First-principles data

compound, method, valence-band edge of Ge above that of In0.125Al0.375Ga0.5As [eV], computed energy gap of Ge [eV], computed energy gap of In0.125Al0.375Ga0.5As [eV]
"Ge/In0.125Al0.375Ga0.5As heterostructure, (110) orientation, at the in-plane lattice constant of Ge", HSE06 with spin–orbit coupling, 0.736, 0.716, 1.701